Calculated properties

compound	space group	method	result
CsNaS	P4/nmm	r²SCAN	unit-cell volume 181.6 Å³; number of formula units Z 2; volume per atom 30.27 Å³
ordered Ta2.5Nb1.5Pt	Amm2	r²SCAN	volume of the unit cell (20 atoms) 348.5 Å³
Ag4Au	I4/mmm	PET-MAD-S 1.6 (machine-learned potential)	unit-cell volume 175.3 Å³; number of atoms in the cell 10
Sn2In6FeLa2	P4/mmm	PBE	unit cell volume (11 atoms) 282.8 Å³; volume per atom 25.71 Å³
ZrHf2S6	C2/m	PBE+D3(BJ)	conventional cell volume 389.0 Å³; number of formula units Z 2; volume per atom 21.61 Å³
TaTl3Te4	I-43m	r2SCAN+rVV10	conventional cell volume 569.1 Å³; number of formula units Z 2
NbLuO4	Pmc21	PBE	cell volume V (12 atoms) 146.3 Å³
HgPdMn	P21/m	r²SCAN	conventional cell volume (Z = 2) 107.3 Å³
ordered Sn0.75Si0.25C	P-43m	r²SCAN	volume of the unit cell 115.5 Å³; number of atoms in the cell 8
Ag2GeSeTe	P21/m	r²SCAN	volume of the conventional unit cell 241.9 Å³; number of formula units Z 2
FeCoOsSi	F-43m	r²SCAN	volume of the conventional unit cell (Z = 4) 193.8 Å³
BaCO3	P63/mmc	PBE	cell volume V 152.1 Å³; number of atoms in the cell 10; volume per atom 15.21 Å³